compound & symmetry & theory & result \\
\hline
trigonal AgGaSe$_2$ (silver gallium selenide) & P3m1 & MS2 & unit cell volume 101.0 Å³; number of atoms in the cell 4; volume per atom 25.26 Å³ \\
rhombohedral Cs$_2$Ba$_2$SrO$_4$ & R3m & r2SCAN+rVV10 & unit cell volume (hexagonal axes, Z = 3) 625.6 Å³; volume per atom 23.17 Å³ \\
orthorhombic Ca$_2$TeF$_2$ & Fmmm & r²SCAN & unit cell volume (20 atoms) 391.9 Å³ \\
Na2Au3TlAs2 & R-3m & r²SCAN & unit cell volume (hexagonal axes, 24 atoms) 566.6 Å³ \\
Ga6NP5 & Pmm2 & GFN1-xTB (tight binding) & unit cell volume 250.4 Å³; number of atoms in the cell 12 \\
rhombohedral BeZn$_4$S$_5$ & R3m & r²SCAN & unit cell volume (hexagonal axes, 30 atoms) 556.6 Å³; volume per atom 18.55 Å³ \\
tetragonal Fe$_5$Co$_2$P & I4/mmm & r²SCAN & unit cell volume 183.2 Å³; number of formula units Z 2 \\
cubic UO (uranium monoxide) & Fm$\bar{3}$m & optB88-vdW & unit cell volume 115.8 Å³; number of atoms in the cell 8 \\
cubic Sr$_4$HfV$_3$O$_{12}$ & Im$\bar{3}$m & r²SCAN & unit cell volume 479.6 Å³; number of formula units Z 2 \\
hexagonal LuNiAs & P6$_3$/mmc & SevenNet-0 (machine-learned potential) & unit cell volume (Z = 2) 105.3 Å³ \\
monoclinic Ta$_3$TeSe$_5$ & Cm & HSE06+D3(BJ) & unit cell volume 376.1 Å³; number of formula units Z 2 \\
Cs2NaGaF6 & Fm-3m & r²SCAN & unit cell volume (40 atoms) 653.2 Å³; volume per atom 16.33 Å³ \\